Simulation summary

| compound | space group | case | method | result |
|---|---|---|---|---|
| SmNiSb2 | P4/nmm | (001) surface | RPBE | ΔE‡(CO* dissociation, RPBE) 2.26 eV; RPBE energy barrier for dissociative chemisorption of CO(g) 1.59 eV; RPBE dissociative adsorption energy of CO (adjacent fragments) 0.24 eV; RPBE energy of the CO dissociation transition state relative to the gas-phase molecule and clean surface 1.59 eV; DFT-RPBE adsorption energy Ead of molecularly adsorbed CO -0.66 eV |
| tetragonal GaV2O4 (gallium vanadium oxide) | #141 | - | r2SCAN+U | largest atom-resolved magnetic moment 1.82 μ_B; μ0M 0.00 T |